Simulation summary

According to DFT (r2SCAN), F7 K3 Pt1 (P4/mbm, #127) has a me*[001] of 2.1 m_e. According to DFT (r2SCAN), Gd3 Hg2 Mg3 Zn1 (P-62m, #189) has a DOS at EF with SOC of 0.53 per eV per atom.